According to r2SCAN+rVV10, IrS8Sn3 [R-3m] has a Re ε_r at 633 nm wavelength of 8.9 and an imaginary dielectric function ε_2(633 nm) of 1.8.
According to r2SCAN, Al2AuCu8 [C2/m] has a Re ε_r at 633 nm wavelength of -13 and an imaginary dielectric function ε_2(633 nm) of 6.3.
At the r2SCAN level, BaAuGe [P213] shows a Re ε_r at 633 nm wavelength of 5.5 and an imaginary dielectric function ε_2(633 nm) of 13.
According to r2SCAN, MgRh2Si2 [I4/mmm] has a Re ε_r at 633 nm wavelength of 4.4 and an imaginary dielectric function ε_2(633 nm) of 21.
According to r2SCAN+rVV10, CsLuAgTe3 [Cmcm] has a Re ε_r at 633 nm wavelength of 3.6 and an imaginary dielectric function ε_2(633 nm) of 0.77.
At the r2SCAN level, CaMg3Zn8 [R3m] shows a Re ε_r at 633 nm wavelength of -20 and an imaginary dielectric function ε_2(633 nm) of 27.
According to r2SCAN, ScInAl2 [P4/mmm] has a Re ε_r at 633 nm wavelength of 5.3 and an imaginary dielectric function ε_2(633 nm) of 41.
At the r2SCAN level, La3Pd4Au2 [C2/m] shows a Re ε_r at 633 nm wavelength of 4.5 and an imaginary dielectric function ε_2(633 nm) of 14.
According to r2SCAN, Ba3Nb2O9Sc [P-3m1] has a Re ε_r at 633 nm wavelength of 2.6 and an imaginary dielectric function ε_2(633 nm) of 0.28.
According to r2SCAN, Hf3N6Sc2Ta [C2/m] has a Re ε_r at 633 nm wavelength of -14 and an imaginary dielectric function ε_2(633 nm) of 3.4.
At the r2SCAN level, Ta2C [Pnma] shows a Re ε_r at 633 nm wavelength of 5.6 and an imaginary dielectric function ε_2(633 nm) of 23.
According to r2SCAN, Ir2Nb3Pd [P4/mmm] has a Re ε_r at 633 nm wavelength of 1.4 and an imaginary dielectric function ε_2(633 nm) of 26.
At the r2SCAN level, Co3GaNb2 [P6_3/mmc] shows a Re ε_r at 633 nm wavelength of -0.30 and an imaginary dielectric function ε_2(633 nm) of 28.
According to r2SCAN, Zr5Ti [Amm2] has a Re ε_r at 633 nm wavelength of -4.6 and an imaginary dielectric function ε_2(633 nm) of 30.
According to r2SCAN, Al9LaNi2 [I4_1/amd] has a Re ε_r at 633 nm wavelength of -7.2 and an imaginary dielectric function ε_2(633 nm) of 28.
According to r2SCAN, LaMgNiSi2 [I-4m2] has a Re ε_r at 633 nm wavelength of 3.6 and an imaginary dielectric function ε_2(633 nm) of 16.